SiO2 in I-4 by non-SCC DFTB (tight binding) (remark: doubtful) => unit cell volume (24 atoms) 357.2 Å³, volume per atom 14.88 Å³
tetragonal ordered W$_{0.5}$Mo$_{0.5}$Pt$_2$ in P4/mmm by r2SCAN-L => unit cell volume 93.67 Å³, number of atoms in the cell 6
orthorhombic Li$_3$NbS$_2$Se$_2$ in Cmm2 by MACE-MPA-0+D3(BJ) (machine-learned potential) => cell volume V (16 atoms) 437.4 Å³, volume per atom 27.34 Å³
hexagonal Sc$_3$Ir$_3$SiP$_2$ in P$\bar{6}$2m by revTPSS => volume of the unit cell (Z = 1) 135.1 Å³
Ca2Pt3Au3Al4 in Cmmm by DFT-HSE06 => cell volume V (Z = 2) 444.6 Å³
rhombohedral Ba$_6$P$_3$N in R$\bar{3}$ by r2SCAN+rVV10 => unit cell volume (hexagonal axes) 2177 Å³, number of formula units Z 6, volume per atom 36.29 Å³
rhombohedral SrSnO$_3$ in R$\bar{3}$ by PBE+D3 => unit cell volume (hexagonal axes, 30 atoms) 459.0 Å³
tetragonal TiW$_2$Ir$_9$ in P4/mmm by DFT-r2SCAN => cell volume 173.2 Å³, number of formula units Z 1
La6GaSn2 in P-62m by DFT-r2SCAN => cell volume (9 atoms) 291.2 Å³, volume per atom 32.35 Å³
rhombohedral MgIn$_2$GeO$_6$ in R$\bar{3}$ by SevenNet-l3i5 (machine-learned potential) => volume of the unit cell (hexagonal axes, 30 atoms) 343.8 Å³, volume per atom 11.46 Å³
Sr3HgSb2O9 in P-3m1 by DFT-PBEsol => conventional cell volume (Z = 1) 212.8 Å³
tetragonal TaO(PO$_4$) in P4/n by r2SCAN+rVV10 => volume of the conventional unit cell (14 atoms) 162.7 Å³, volume per atom 11.62 Å³
LiMg2InTe4 in I-42m by r2SCAN+rVV10 => unit cell volume 529.6 Å³, number of formula units Z 2
orthorhombic KNaAgI$_3$ in Pmm2 by PBE+D3 => volume of the unit cell 237.5 Å³, number of atoms in the cell 6
Ca4AlSi3 in Imm2 by DFT-r2SCAN => volume of the conventional unit cell (Z = 2) 398.1 Å³, volume per atom 24.88 Å³
monoclinic Ag$_2$ScSbO$_5$ in C2 by r2SCAN+rVV10 => unit cell volume 486.4 Å³, number of atoms in the cell 36, volume per atom 13.51 Å³